First-principles data

## Ta3Mo3C4 (P3m1)
PET-OMat-S (machine-learned potential) results
cell volume (Z = 2): 246.5 Å³
volume per atom: 12.33 Å³